Simulation summary

1. PdSO4 (C2/c), electrons: r2SCAN + spin-orbit coupling (remark: The undoped crystal's own electrons and holes change the coefficient by 10 μV/K or more up to 10¹⁸ per cm³ at 900 K, and the second set's often at heavier doping and lower temperature too. Those values hang on the gap, and on giving electrons and holes the same relaxation time. r2SCAN usually makes a gap too narrow. HSE06 gives these bands a gap of 3.15 eV) Seebeck coefficient at 900 K and a carrier concentration of 1e+18 cm⁻³ -751 uV/K, Seebeck coefficient at 900 K and a carrier concentration of 1e+19 cm⁻³ -586 uV/K, Seebeck coefficient at 900 K and a carrier concentration of 1e+20 cm⁻³ -388 uV/K, Seebeck coefficient at 900 K and a carrier concentration of 1e+21 cm⁻³ -192 uV/K
2. BaY2PdO5 (P4/mbm), holes: HSE06 + spin-orbit coupling Seebeck coefficient at 900 K and a carrier concentration of 1e+18 cm⁻³ 851 uV/K, Seebeck coefficient at 900 K and a carrier concentration of 1e+19 cm⁻³ 652 uV/K, Seebeck coefficient at 900 K and a carrier concentration of 1e+20 cm⁻³ 454 uV/K, Seebeck coefficient at 900 K and a carrier concentration of 1e+21 cm⁻³ 257 uV/K
3. Ba3ZrSn2O9 (P-3m1), holes: r2SCAN + spin-orbit coupling Seebeck coefficient at 900 K and a carrier concentration of 1e+18 cm⁻³ 835 uV/K, Seebeck coefficient at 900 K and a carrier concentration of 1e+19 cm⁻³ 637 uV/K, Seebeck coefficient at 900 K and a carrier concentration of 1e+20 cm⁻³ 439 uV/K, Seebeck coefficient at 900 K and a carrier concentration of 1e+21 cm⁻³ 240 uV/K
4. Ga6Sr5O14 (P2_1/c), electrons: HSE06 + spin-orbit coupling Seebeck coefficient at 900 K and a carrier concentration of 1e+18 cm⁻³ -510 uV/K, Seebeck coefficient at 900 K and a carrier concentration of 1e+19 cm⁻³ -314 uV/K, Seebeck coefficient at 900 K and a carrier concentration of 1e+20 cm⁻³ -138 uV/K
5. Y3LiSi2O8F2 (C2/c), electrons: r2SCAN + spin-orbit coupling Seebeck coefficient at 900 K and a carrier concentration of 1e+18 cm⁻³ -675 uV/K, Seebeck coefficient at 900 K and a carrier concentration of 1e+19 cm⁻³ -478 uV/K, Seebeck coefficient at 900 K and a carrier concentration of 1e+20 cm⁻³ -285 uV/K, Seebeck coefficient at 900 K and a carrier concentration of 1e+21 cm⁻³ -121 uV/K
6. Ga2BaO3S (Imm2), electrons: r2SCAN + spin-orbit coupling Seebeck coefficient at 900 K and a carrier concentration of 1e+18 cm⁻³ -508 uV/K, Seebeck coefficient at 900 K and a carrier concentration of 1e+19 cm⁻³ -312 uV/K, Seebeck coefficient at 900 K and a carrier concentration of 1e+20 cm⁻³ -137 uV/K
7. La3SnO6 (Cmc21), electrons: r2SCAN + spin-orbit coupling (remark: The undoped crystal's own electrons and holes change the coefficient by 10 μV/K or more up to 10²⁰ per cm³ at 300 K, up to 10²⁰ at 600 K and up to 10²¹ at 900 K, and the second set's often at heavier doping and lower temperature too. Those values, of which some even have their sign reversed, hang on the overlap, and on giving electrons and holes the same relaxation time. r2SCAN can close a real gap. HSE06 gives these bands no gap) Seebeck coefficient at 900 K and a carrier concentration of 1e+18 cm⁻³ 1 uV/K, Seebeck coefficient at 900 K and a carrier concentration of 1e+19 cm⁻³ 1 uV/K, Seebeck coefficient at 900 K and a carrier concentration of 1e+20 cm⁻³ 1 uV/K, Seebeck coefficient at 900 K and a carrier concentration of 1e+21 cm⁻³ 7 uV/K
8. NaY(PO4)F (C2/m), holes: r2SCAN + spin-orbit coupling (remark: The holes are so heavy that they may hop rather than move in bands, which the calculation assumes) Seebeck coefficient at 900 K and a carrier concentration of 1e+18 cm⁻³ 895 uV/K, Seebeck coefficient at 900 K and a carrier concentration of 1e+19 cm⁻³ 697 uV/K, Seebeck coefficient at 900 K and a carrier concentration of 1e+20 cm⁻³ 498 uV/K, Seebeck coefficient at 900 K and a carrier concentration of 1e+21 cm⁻³ 301 uV/K
9. SnBa2Se2S2 (P2_1/m), holes: HSE06 + spin-orbit coupling Seebeck coefficient at 900 K and a carrier concentration of 1e+18 cm⁻³ 628 uV/K, Seebeck coefficient at 900 K and a carrier concentration of 1e+19 cm⁻³ 430 uV/K, Seebeck coefficient at 900 K and a carrier concentration of 1e+20 cm⁻³ 238 uV/K, Seebeck coefficient at 900 K and a carrier concentration of 1e+21 cm⁻³ 76 uV/K
10. potassium pentavanadate (K3V5O14) (P31m), holes: r2SCAN + spin-orbit coupling Seebeck coefficient at 900 K and a carrier concentration of 1e+18 cm⁻³ 840 uV/K, Seebeck coefficient at 900 K and a carrier concentration of 1e+19 cm⁻³ 642 uV/K, Seebeck coefficient at 900 K and a carrier concentration of 1e+20 cm⁻³ 443 uV/K, Seebeck coefficient at 900 K and a carrier concentration of 1e+21 cm⁻³ 243 uV/K
11. ScZn2SbO6 (R3), holes: r2SCAN + spin-orbit coupling Seebeck coefficient at 900 K and a carrier concentration of 1e+18 cm⁻³ 860 uV/K, Seebeck coefficient at 900 K and a carrier concentration of 1e+19 cm⁻³ 662 uV/K, Seebeck coefficient at 900 K and a carrier concentration of 1e+20 cm⁻³ 464 uV/K, Seebeck coefficient at 900 K and a carrier concentration of 1e+21 cm⁻³ 265 uV/K
12. GeB3 (Imma), holes: r2SCAN + spin-orbit coupling Seebeck coefficient at 900 K and a carrier concentration of 1e+18 cm⁻³ 785 uV/K, Seebeck coefficient at 900 K and a carrier concentration of 1e+19 cm⁻³ 586 uV/K, Seebeck coefficient at 900 K and a carrier concentration of 1e+20 cm⁻³ 389 uV/K, Seebeck coefficient at 900 K and a carrier concentration of 1e+21 cm⁻³ 195 uV/K
13. strontium peroxide (SrO2) (Pnma), electrons: r2SCAN + spin-orbit coupling Seebeck coefficient at 900 K and a carrier concentration of 1e+18 cm⁻³ -715 uV/K, Seebeck coefficient at 900 K and a carrier concentration of 1e+19 cm⁻³ -517 uV/K, Seebeck coefficient at 900 K and a carrier concentration of 1e+20 cm⁻³ -321 uV/K, Seebeck coefficient at 900 K and a carrier concentration of 1e+21 cm⁻³ -137 uV/K
14. andalusite-type Al2GeO5, electrons: HSE06 + spin-orbit coupling Seebeck coefficient at 900 K and a carrier concentration of 1e+18 cm⁻³ -524 uV/K, Seebeck coefficient at 900 K and a carrier concentration of 1e+19 cm⁻³ -328 uV/K, Seebeck coefficient at 900 K and a carrier concentration of 1e+20 cm⁻³ -148 uV/K
15. Y4N2Te2S (C2/m), holes: r2SCAN + spin-orbit coupling (remark: The undoped crystal's own electrons and holes change the coefficient by 10 μV/K or more up to 10¹⁸ per cm³ at 900 K, and the second set's often at heavier doping and lower temperature too. Those values hang on the gap, and on giving electrons and holes the same relaxation time. r2SCAN usually makes a gap too narrow. HSE06 gives these bands a gap of 1.51 eV) Seebeck coefficient at 900 K and a carrier concentration of 1e+18 cm⁻³ 610 uV/K, Seebeck coefficient at 900 K and a carrier concentration of 1e+19 cm⁻³ 445 uV/K, Seebeck coefficient at 900 K and a carrier concentration of 1e+20 cm⁻³ 255 uV/K, Seebeck coefficient at 900 K and a carrier concentration of 1e+21 cm⁻³ 114 uV/K
16. In2Ba3O6 (I4/mmm), holes: HSE06 + spin-orbit coupling Seebeck coefficient at 900 K and a carrier concentration of 1e+18 cm⁻³ 683 uV/K, Seebeck coefficient at 900 K and a carrier concentration of 1e+19 cm⁻³ 485 uV/K, Seebeck coefficient at 900 K and a carrier concentration of 1e+20 cm⁻³ 288 uV/K, Seebeck coefficient at 900 K and a carrier concentration of 1e+21 cm⁻³ 104 uV/K
17. BiMg2VO6 (Cmcm), electrons: r2SCAN + spin-orbit coupling Seebeck coefficient at 900 K and a carrier concentration of 1e+18 cm⁻³ -693 uV/K, Seebeck coefficient at 900 K and a carrier concentration of 1e+19 cm⁻³ -495 uV/K, Seebeck coefficient at 900 K and a carrier concentration of 1e+20 cm⁻³ -296 uV/K, Seebeck coefficient at 900 K and a carrier concentration of 1e+21 cm⁻³ -100 uV/K
18. β-cadmium diphosphide (P4_32_12), electrons: r2SCAN + spin-orbit coupling Seebeck coefficient at 900 K and a carrier concentration of 1e+18 cm⁻³ -661 uV/K, Seebeck coefficient at 900 K and a carrier concentration of 1e+19 cm⁻³ -464 uV/K, Seebeck coefficient at 900 K and a carrier concentration of 1e+20 cm⁻³ -270 uV/K, Seebeck coefficient at 900 K and a carrier concentration of 1e+21 cm⁻³ -116 uV/K
19. CsCd(NO2)3 (R3), holes: r2SCAN + spin-orbit coupling Seebeck coefficient at 900 K and a carrier concentration of 1e+18 cm⁻³ 800 uV/K, Seebeck coefficient at 900 K and a carrier concentration of 1e+19 cm⁻³ 602 uV/K, Seebeck coefficient at 900 K and a carrier concentration of 1e+20 cm⁻³ 404 uV/K, Seebeck coefficient at 900 K and a carrier concentration of 1e+21 cm⁻³ 204 uV/K